Computed values

Cd3PbSeTe3 (P3m1); GGA-PBEsol; hole mass (harmonic mean over directions): 0.339 m_e
monoclinic strontium pyrotantalate (Sr2Ta2O7) (C2/m, monoclinic); r²SCAN (remark: without LO-TO splitting); top optical phonon: 889 cm-1
monoclinic Ga2TeSe4 (C2/m, monoclinic); optB88-vdW; computed band gap: 1.0 eV
layered perovskite praseodymium titanate; r²SCAN; mean Bader charge (Pr): 2.26 e; mean Bader charge (Ti): 2.31 e; mean Bader charge (O): -1.30 e
tetragonal LaIr2Ga2 (P4/nmm, tetragonal); DFT-LDA; density of states within about 0.2 eV of the Fermi level: 0.456 states/eV per atom
tetragonal LaAgSe (P4/nmm, tetragonal); sX-LDA; computed band gap: 0.0 eV
monoclinic Tm2GaGe (P21/m, monoclinic); r²SCAN; bulk modulus: 86 GPa
Nb2VSe2S4 (P3m1); r2SCAN+rVV10; resistivity times mean free path along worst axis: 645 ×10⁻¹⁶ Ω m²; spin polarisation of current: 25 %
cubic IrPTe (P213, cubic), p-type transport; r2SCAN+SOC (remark: The undoped crystal's own electrons and holes change the coefficient by 10 μV/K or more up to 10¹⁸ per cm³ at 900 K, and the second set's often at heavier doping and lower temperature too. Those values hang on the gap, and on giving electrons and holes the same relaxation time. r2SCAN usually makes a gap too narrow. HSE06 gives these bands a gap of 1.45 eV); Seebeck coefficient at 900 K (doping 1e+18 per cm³): 646 μV/K; Seebeck coefficient at 900 K (doping 1e+19 per cm³): 500 μV/K; Seebeck coefficient at 900 K (doping 1e+20 per cm³): 306 μV/K; Seebeck coefficient at 900 K (doping 1e+21 per cm³): 133 μV/K
monoclinic Na2CrNpO6 (P21/c, monoclinic); HSE; computed band gap: 1.8 eV
hexagonal NbSi2(0001) grown on cubic Cs2TeCl6(111); r2SCAN+rVV10 (remark: this method failed a lab check: work of separation); work of separation: 0.83 J/m²
trigonal BaHgNpBr6 (P312, trigonal); r2SCAN+rVV10; band centre from the valence band top (filled shells, Np 5f): -1.64 eV; electrons per atom (filled shells, Br 4p): 5.4; band centre from the valence band top (filled shells, Br 4p): -2.80 eV